Calculated properties

dielectric-dependent PBE0 run on a-Ga₀.₉Nb₀.₁O₁.₆/Si insulator-semiconductor interface (remark: a learned potential made the glass; this method failed its lab check) finished: calculated Eg (insulator) = 5.134 eV
dielectric-dependent PBE0 run on a-Hf₀.₇Ge₀.₃O₂/1L-MoSe₂ insulator-semiconductor interface (remark: a learned potential made the glass; this method failed its lab check) finished: calculated Eg (insulator) = 6.058 eV
dielectric-dependent PBE0 run on a-Al₀.₆Ca₀.₄O₁.₃/GaN insulator-semiconductor interface (remark: a learned potential made the glass) finished: calculated Eg (insulator) = 6.516 eV
dielectric-dependent PBE0 run on a-Sr₀.₈Ge₀.₂O₁.₂/4H-SiC insulator-semiconductor interface (remark: a learned potential made the glass) finished: calculated Eg (insulator) = 4.746 eV
dielectric-dependent PBE0 run on a-Ga₂O₃/GaP insulator-semiconductor interface (remark: a learned potential made the glass; this method failed its lab check) finished: calculated Eg (insulator) = 4.686 eV
dielectric-dependent PBE0 run on a-Be₀.₉Ba₀.₁O₀.₈₆N₀.₁/1L-MoSe₂ insulator-semiconductor interface (remark: a learned potential made the glass; this method failed its lab check) finished: calculated Eg (insulator) = 6.660 eV